r2SCAN+rVV10 predicts that BaZrO3(100) (Pm-3m) on top of LaP(100) (Fm-3m) has a work of separation of 1.91 J m⁻², a shortest nearest-neighbor distance across the interface of 2.61 Å and an interfacial dipole of -0.923 eV.
r2SCAN+rVV10 gives Cu(111) deposited on MnP-structured IrSi(011) a work of separation of 3.16 J m⁻², a work of adhesion (capped at twice the metal surface energy) of 3.16 J m⁻², a wetting angle θ of 45 deg and an equilibrium interface separation d_eq of 1.74 Å.